| Compound | Symmetry | Theory | Result |
|---|---|---|---|
| GeSc2Te4 | I-4m2 | PBEsol | unit-cell volume 392.0 Å³; number of atoms in the cell 14 |
| AlIn3N2PAs | Cm | r²SCAN | cell volume 312.0 Å³; number of atoms in the cell 16 |
| Ga4C3 | R-3m | PBEsol | conventional cell volume (hexagonal axes, 21 atoms) 257.3 Å³ |
| MnNi3 | P6_3/mmc | PET-OMat-S (machine-learned potential) | unit cell volume (8 atoms) 90.25 Å³; volume per atom 11.28 Å³ |
| Er2SbCl2 | P-3m1 | r²SCAN+D4 | cell volume (5 atoms) 135.9 Å³ |
| InSc2N3 | P-3m1 | r²SCAN | conventional cell volume 71.23 Å³; number of formula units Z 1 |
| CdHg3MgSe5 | Imm2 | MACE-MPA-0 (machine-learned potential) | volume of the conventional unit cell 602.6 Å³; number of formula units Z 2; volume per atom 30.13 Å³ |
| NbS | I4_1md | MS-PBEl | conventional cell volume (8 atoms) 123.8 Å³; volume per atom 15.48 Å³ |
| CaLa3InSnGe4 | Pm | SevenNet-l3i5 (machine-learned potential) | volume of the unit cell (Z = 1) 261.4 Å³ |
| VPd | P4/mmm | PBEsol | unit cell volume 27.24 Å³; number of atoms in the cell 2 |
| Co2Pd3Ni | C2/m | PBEsol | unit cell volume (Z = 2) 152.6 Å³ |
| CaLa2SiN | P4/mmm | PBEsol | unit cell volume (Z = 1) 116.5 Å³ |
| AgVF7 | Cmcm | r²SCAN+U | volume of the conventional unit cell 583.2 Å³; number of formula units Z 4 |
| WSiC2 | R3m | PET-MAD-S 1.6 (machine-learned potential) | cell volume (hexagonal axes, 12 atoms) 136.7 Å³; volume per atom 11.39 Å³ |
| PtTiF7 | I4/mmm | r²SCAN+rVV10 | cell volume V 482.0 Å³; number of atoms in the cell 36 |
| LaMg3 | Fm-3m | r²SCAN | unit cell volume (Z = 4) 419.8 Å³ |